Calculated properties

Mg3Pt4Cu in P4/mmm, #123 | r2SCAN | energy above the convex hull 10 meV/atom | atomisation energy per atom 4.71 eV atom⁻¹ | DOS(E_F) 0.24 per eV per atom | Sommerfeld parameter γ from the bare DOS at E_F 4.56 mJ/(mol K²) | crystal density 12.78 g/cm³ | formation energy per atom including spin-orbit coupling -0.704 eV atom⁻¹
Mg6InSn2 in Immm, #71 | r2SCAN | energy above the convex hull 131 meV/atom | atomisation energy per atom 2.22 eV atom⁻¹ | DOS(E_F) 0.43 per eV per atom | Sommerfeld parameter γ from the bare DOS at E_F 9.00 mJ/(mol K²) | crystal density 4.01 g/cm³ | formation energy per atom including spin-orbit coupling -0.086 eV atom⁻¹
In3AlAs2Sb2 in Fmm2, #42 | r2SCAN | lowest ω_opt(Γ) (< 0 if imaginary) 51.72 1/cm | average linear CTE at 300 K 5.381 ppm/°C | Grüneisen γ(300 K) 0.661 | isobaric heat capacity at 300 K 189.44 J/(mol K) | S at 298.15 K 306.48 J/(mol K)
CoMn2O6 in C2/m, #12 | r²SCAN+U+rVV10 | heat capacity C_v at 50 K 11.7 J/(mol K) | heat capacity C_v at 100 K 36.9 J/(mol K) | heat capacity C_v at 200 K 105.3 J/(mol K) | heat capacity C_v at 298 K 152.1 J/(mol K) | heat capacity C_v at 600 K 201.6 J/(mol K) | heat capacity C_v at 1000 K 216.0 J/(mol K)
D022 niobium trialuminide (NbAl3) | PBEsol+DMFT | Sommerfeld coefficient γ 1.656 mJ/(mol K²)
Ti4N in Pm-3m, #221 | PBEsol+DMFT | Sommerfeld coefficient γ 14.255 mJ/(mol K²)
amorphous Si55B24P21 oxide | r²SCAN+rVV10 (remark: a learned potential made the glass; the cells have voids) | phonon entropy S_ph (T = 300 K) 1.71 k_B per atom | ZPVE 111 meV/atom
ScCo2 in Fd-3m | PBEsol+DMFT at 600 K with a fixed double counting, paramagnetic | DMFT gap in the paramagnetic phase 0.0 eV | mass enhancement m*/m from DFT+DMFT 1.52 | electronic specific heat coefficient γ per formula unit from dynamical mean-field theory 11.1 mJ/(mol K²) | largest instantaneous local magnetic moment along one axis from DMFT 1.48 μB | largest long-lived local moment of the paramagnet along a single axis from dynamical mean-field theory 0.32 μB; vs experimental value: band gap 0 eV (MgCu2 type, a metal, no gap), Sommerfeld coefficient 18.39 mJ/(mol K²) (zero field, at 0 K, low-temperature heat capacity)
BiAlS2 in C2/c | r2SCAN | energy above the convex hull 29 meV/atom | atomisation energy per atom 3.82 eV atom⁻¹ | DOS(E_F) 0.10 per eV per atom | Sommerfeld parameter γ from the bare DOS at E_F 0.92 mJ/(mol K²) | crystal density 5.66 g/cm³ | formation energy per atom including spin-orbit coupling -0.853 eV atom⁻¹
Rh5Ir in Amm2, #38 | r2SCAN | energy above the convex hull 54 meV/atom | atomisation energy per atom 5.68 eV atom⁻¹ | DOS(E_F) 1.49 per eV per atom | Sommerfeld parameter γ from the bare DOS at E_F 21.12 mJ/(mol K²) | crystal density 14.13 g/cm³ | formation energy per atom including spin-orbit coupling 0.032 eV atom⁻¹
HfTiW in Imma, #74 | PBEsol+DMFT | Sommerfeld coefficient γ 10.581 mJ/(mol K²)
scheelite-type yttrium orthovanadate (YVO4) | PBEsol | lowest ω_opt(Γ) (< 0 if imaginary) 148.6 1/cm | average linear CTE at 300 K 6.524 ppm/°C | Grüneisen γ(300 K) 1.129 | isobaric heat capacity at 300 K 112.26 J/(mol K) | S at 298.15 K 109.32 J/(mol K); vs experimental value: YVO4 (I41/amd): linear thermal expansion coefficient 7.3 10⁻⁶/K, heat capacity 104 J/(mol K) (single crystal, 300 K)